[r2SCAN] rhombohedral Y3S2 (#167): plasma frequency = 1.37 eV, rms Fermi velocity = 1.83 ×10⁵ m/s, resistivity times mean free path = 53.7 ×10⁻¹⁶ Ω m², lowest plasma frequency = 1.05 eV, highest plasma frequency = 1.50 eV, resistivity times mean free path along best axis = 47.6 ×10⁻¹⁶ Ω m²
[r2SCAN] orthorhombic Hf2TiO6 (#60), (311) facet: surface energy = 1.3 J/m2
[r²SCAN with HSE06 band edges] AgCuGa2Se4 (I-4), Se vacancy: transition level above valence band (+2/0) = 0.19 eV, transition level below conduction band (+2/0) = 1.11 eV, transition level above valence band (0/-1) = 1.19 eV, transition level below conduction band (0/-1) = 0.11 eV
[r2SCAN] monoclinic Y6Al2CrN3 (#12) (remark: not the ground state): volume = 20 Å³/atom
[r2SCAN] MnPd9Te2 (P4/mmm): site moments (Mn) = 4.25 μB
[r2SCAN] tetragonal ZrIr5P (#123) (remark: metallic, and in good metals electrons carry most of the heat): electronic thermal conductivity by Wiedemann Franz at 300 K (PBEsol) = 59 W/(m K), bulk over shear modulus = 2.02, longitudinal sound speed = 5.31 km/s, transverse sound speed = 2.90 km/s, mean sound speed = 3.24 km/s, Debye temperature = 390 K, minimum lattice thermal conductivity = 1.0 W/(m K)
[r²SCAN with HSE06 band edges] SiGe(001)/La3Sn7 interface (remark: this method failed its lab check): electron barrier = 0.56 eV, hole barrier = 0.47 eV
[r2SCAN] AlAs(110)/Cr3Si interface: interface energy = 2.26 J/m²
[HSE06] trigonal Mg2In2S5 (#164): calculated least direct gap = 2.16 eV, calculated band gap with spin-orbit coupling = 2.13 eV
[r²SCANh] TiPoO4 (Pnc2): volume = 12 Å³/atom
[HSE06] Na2LiLaBr6 (R3): calculated band gap = 5.6 eV
[HSE06] cubic ZnTa2N4 (#227), (100) facet, half a layer of Zn termination above 2 N, from the bulk band edges: surface electron affinity = 4.7 eV
[a search for hops corrected in HSE06 (with a learned potential, which alone relaxed some or all structures)] rhombohedral In3CrF6 (#148) (remark: here with no correction for the supercell's size): migration barrier for F by vacancies along the easiest path, by HSE06 = 0.845 eV
[r2SCAN] monoclinic ordered Hf0.5Ti0.5O2 (#14): net magnetic moment = 0.0 μB/atom
[r2SCAN] CaMg14Bi (Amm2): resistivity times mean free path along worst axis = 23.2 ×10⁻¹⁶ Ω m²
[r2SCAN] tetragonal Hf4ZnP (#97): states at the Fermi level = 0.78 per eV per atom
[BEEF-vdW] orthorhombic iron disilicide (#64): net magnetic moment = 0.0 μB/atom
[r²SCAN+rVV10 with HSE06 band edges] P63mc CdS(10-10) on R-3m CdCN2(01-12): valence offset (film less substrate) = -0.27 eV, conduction offset (film less substrate) = -1.67 eV
[r²SCAN+DMFT at 600 K with a fixed double counting] rhombohedral Fe2Co2Al (#166): magnetic ions' share of the states at the poorer edge of the gap by DMFT, taken as 0 if there is no gap or a wide band sets it = 0.00 %
[r2SCAN] monoclinic La2Pd3Ga9 (#15): electrons per atom (filled shells, Ga 4s) = 1.1, band centre from the Fermi level (filled shells, Ga 4s) = -6.60 eV, electrons per atom (filled shells, Ga 4p) = 1.9, band centre from the Fermi level (filled shells, Ga 4p) = -3.86 eV
[PBE0] hexagonal lanthanum(III) oxide (#164), V_O-N_O associate (remark: the host may rearrange around N_O(+2); a level of N_O–v_O may be missing): binding energy (positive if they attract) (N_O(+2) + v_O(+2) → N_O–v_O(+4)) = -0.33 eV
[r²SCAN with HSE06 band edges] h-barium titanium oxide, point defect F_O, Wyck. 6h, x/a = 0.52, y/b = 0.04, z/c = 0.25, allowed chemical potentials that minimize the defect's E_f (remark: further charges may be stable; The perfect crystal gains by a distortion that a defect or a carrier set off in another calculation, so it is probably unstable at 0 K, and these numbers are for the undistorted form; Its formation energy is below zero at every Fermi level, so either the crystal takes up this defect in bulk, or a competing phase that would limit it isn't listed): formation energy with Fermi level in mid gap = -1.90 eV
[r2SCAN] monoclinic Sr2CuF7 (#15): elastic constant (C11) = 90.7 GPa, elastic constant (C12) = 35.9 GPa, elastic constant (C13) = 20.7 GPa, elastic constant (C22) = 53.5 GPa, elastic constant (C23) = 16.2 GPa, elastic constant (C33) = 56.1 GPa
[r²SCAN+rVV10] monoclinic C17H21BrO (#4): hole mass (along a) = 1.5 m_e
[r²SCAN+rVV10 with HSE06 band edges] rhombohedral NaTmS2(0001) with an anosovite-type Ta3N5(001) overlayer (remark: 4f levels left out): valence offset (film less substrate) = 0.63 eV, conduction offset (film less substrate) = -0.30 eV
[r²SCAN+U] monoclinic Nb2MoO6 (#13): rms displacement at 298 K (Nb, a) = 0.079 Å, rms displacement at 298 K (Nb, b) = 0.059 Å, rms displacement at 298 K (Nb, c) = 0.062 Å, rms displacement at 298 K (Mo, a) = 0.056 Å, rms displacement at 298 K (Mo, b) = 0.056 Å, rms displacement at 298 K (Mo, c) = 0.058 Å
[r2SCAN] ScMg4Hf (P4/mmm): states at Fermi level with spin-orbit coupling = 0.56 per eV per atom, cohesive energy with spin-orbit coupling = 2.79 eV/atom
[PBEsol] bixbyite indium sesquioxide, ε_biax = +1.5% in the (111) plane (remark: doubtful): static dielectric constant = 12
[r2SCAN] monoclinic Y6CP2Te3 (#12): reflectance (450 nm) = 31 %, reflectance (550 nm) = 34 %, reflectance (633 nm) = 32 %, reflectance (650 nm) = 32 %
[r²SCAN+rVV10] tetragonal selenium(IV) oxide (#135), (100) facet: surface energy = 0.5 J/m2
[r2SCAN] monoclinic SnIrS (#14): mean Bader charge (Sn) = 0.98 e, mean Bader charge (Ir) = -0.35 e, mean Bader charge (S) = -0.63 e
[r2SCAN] tetragonal YbHCl (#129), (103) facet, YbCl termination above H, from the bulk band edges: surface ionization energy = 2.6 eV